* La2Co4Bi3As in Amm2: MACE-MPA-0 (machine-learned potential) volume 21 Å³/atom
* CuAgSr2 in R3m: PBEsol density of states within about 0.2 eV of the Fermi level 0.608 states/eV per atom, shear modulus (Hill average) 10.29 GPa, Young's modulus (Hill average) 26.96 GPa, elastic constant C11 53.18 GPa, elastic constant C12 26.18 GPa, elastic constant C13 11.42 GPa
* ZrRhZn in P-62m: r²SCAN states at the Fermi level 0.68 per eV per atom
* RhV6As in Pm-3: r²SCAN electrons per atom (filled shells, As 4p) 3.8, band centre from the Fermi level (filled shells, As 4p) -5.13 eV